compound & symmetry & method & electron-phonon coupling constant λ (r2SCAN) \\
\hline
Ru-Pt compound Ru3Pt & P-6m2, #187 & linear response in r²SCAN & 0.41 \\